Crystal  Space group  Theory  Result
CuYSrTe2S  Cmcm  r2SCAN+rVV10  nearest-neighbour bond length d(Cu–S) 2.42 Å; nearest-neighbour bond length d(Cu–Te) 2.63 Å; nearest-neighbour bond length d(Y–S) 2.78 Å; nearest-neighbour bond length d(Sr–S) 3.06 Å
Cr3O4  I41/amd  r2SCAN+U  conduction-band effective mass 1.40 m₀
Li2Rb2SeTe  P4mm  vdW-DF3-opt1  mean atomic volume 28.4 Å³/atom
elpasolite InNaRb2F6  -  r²SCAN  nearest-neighbour bond length d(In–F) 2.08 Å; nearest-neighbour bond length d(Na–F) 2.25 Å; nearest-neighbour bond length d(Rb–F) 3.06 Å
Sn2RuSe6  C2/m  r2SCAN+rVV10  crystallographic density D_x 6.43 g/cm3; formation energy with respect to competing phases 36 meV/atom; energy of cohesion 3.76 eV atom⁻¹
CrPbLiCl6  P-31c  r2SCAN+U  ΔE_hull 30 meV/atom; crystallographic density D_x 3.66 g/cm3; formation energy with SOC -1.484 eV atom⁻¹
C5H8O3  C2/c  r2SCAN+rVV10  hole effective mass along a direction 6° from [10−1] 2.8 m₀; hole effective mass along b 3.8 m₀; m* of holes at 23° from the normal to (001) 8.0 m₀
ScZn2LiS4  P3m1  r2SCAN+rVV10  crystallographic density D_x 3.47 g/cm3; formation energy with respect to competing phases 17 meV/atom; energy of cohesion 4.18 eV atom⁻¹
RhCrPtO6  P-31c  r²SCAN  main component V_zz of the EFG tensor at Cr 3.79 ×10²¹ V/m²; asymmetry parameter η of the Cr EFG tensor 0.00; Cr NQCC (absolute value) 13.8 MHz; highest zero-field quadrupole resonance frequency of the Cr nuclei 6.88 MHz; main component V_zz of the EFG tensor at Rh 6.31 ×10²¹ V/m²; asymmetry parameter η of the Rh EFG tensor 0.00
Mo4NH2  Pbam  r²SCAN  ΔH_f -0.16 eV atom⁻¹
NH4ZrF5·H2O  P21/c  HSE  computed direct band gap 8.09 eV; computed E_g (with SOC) 8.09 eV
Ti6Bi2N  P-3m1  r²SCAN  number of 2p electrons per nitrogen atom in filled states 4.1; centre of gravity of the occupied N 2p states with respect to the Fermi energy -5.44 eV